Within r2SCAN, HgCd₃S₃Se (No. 123) is found to have a volume of the unit cell of 170.0 Å³ and a number of formula units Z of 1.